Calculated properties

When tetragonal SnNbTiHf (space group P4mm, #99) is calculated with PBEsol+SOC, the volume of the conventional unit cell is 75.65 Å³ and the number of atoms in the cell is 4.
When cubic VSrO3 (space group Pm-3m, #221) is calculated with SevenNet-0 (machine-learned potential), the volume of the conventional unit cell (5 atoms) is 59.63 Å³.
We ran r2SCAN+rVV10 on tetragonal Pd2SBr2 (space group I41/amd, #141) and found that its volume of the conventional unit cell (Z = 4) is 572.4 Å³.
When monoclinic ordered Ge0.2Si0.8 (space group C2/m, #12) is calculated with GFN1-xTB (tight binding), the volume of the conventional unit cell is 449.1 Å³, the number of atoms in the cell is 20 and the volume per atom is 22.45 Å³.
We ran r2SCAN+rVV10 on In7GeIrO8 (space group F-43m) and found that its volume of the conventional unit cell is 1040 Å³ and its number of formula units Z is 4.
When monoclinic Hf8AuC4PBr7 (space group Cm, #8) is calculated with r2SCAN, the volume of the conventional unit cell is 893.8 Å³ and the number of atoms in the cell is 42.
When tetragonal ordered Sn0.5Si0.5O2 (space group P-421m, #113) is calculated with r2SCAN, the volume of the conventional unit cell (12 atoms) is 117.8 Å³.
We ran optB88-vdW on MgCdHF3 (space group Cmcm) and found that its volume of the conventional unit cell is 302.9 Å³ and its number of formula units Z is 4.
We ran r2SCAN+rVV10 on L12 Pt3Y and found that its volume of the conventional unit cell (4 atoms) is 67.84 Å³.
When cubic PdNi4CeH7 (space group F-43m, #216) is calculated with r2SCAN, the volume of the conventional unit cell is 430.0 Å³ and the number of atoms in the cell is 52.
When Mg3Mo2O8F2 (space group R-3m) is calculated with r2SCAN+rVV10, the volume of the conventional unit cell (hexagonal axes) is 672.3 Å³ and the number of formula units Z is 3.
We ran PET-OMat-S (machine-learned potential) on tetragonal Ni2FeNb (space group I4/mmm, #139) and found that its volume of the conventional unit cell is 101.3 Å³ and its number of formula units Z is 2.
When Sn8C4AsPSe2 (space group Imm2) is calculated with PBEsol, the volume of the conventional unit cell is 581.1 Å³ and the number of formula units Z is 2.
When K3Na2AuO2Te (space group P-4m2) is calculated with r2SCAN, the volume of the conventional unit cell is 240.9 Å³ and the number of formula units Z is 1.
When tetragonal Sn4Mn4InLi3 (space group I4mm, #107) is calculated with MACE-MPA-0 (machine-learned potential), the volume of the conventional unit cell is 485.9 Å³, the number of formula units Z is 2 and the volume per atom is 20.24 Å³.
When monoclinic calcium amidoborane (space group C2, #5) is calculated with r2SCAN+rVV10, the volume of the conventional unit cell is 239.4 Å³ and the number of formula units Z is 2.